First-principles data

formula; functional; remark; calculated band gap of the dielectric [eV]
amorphous Sc0.8Si0.2O1.6 on Ge; dielectric-dependent PBE0; "a learned potential made the glass; this method failed its lab check"; 6.487
germanium covered by amorphous Si0.6La0.4O1.8; dielectric-dependent PBE0; "a learned potential made the glass; this method failed its lab check"; 7.354